Crystal, Symmetry, System, Theory, Remark, Result
HgZn3S3Te, P3m1, -, DFT-PBEsol, -, formation energy -0.50 eV per atom
MnNbTe5, No. 63, -, r2SCAN+rVV10, -, nearest neighbours (Mn–Te) 2.67 Å; nearest neighbours (Nb–Te) 2.83 Å
BGeLiO4, No. 82, Ge antisite on the Li site, DFT-HSE06, further charges may be stable, transition level above valence band (+3/+1) 2.18 eV; transition level below conduction band (+3/+1) 4.61 eV; transition level above valence band (+1/-1) 4.84 eV; transition level below conduction band (+1/-1) 1.95 eV
Al3CoFe5Si3, No. 44, -, DFT-PBEsol, -, bulk modulus 234 GPa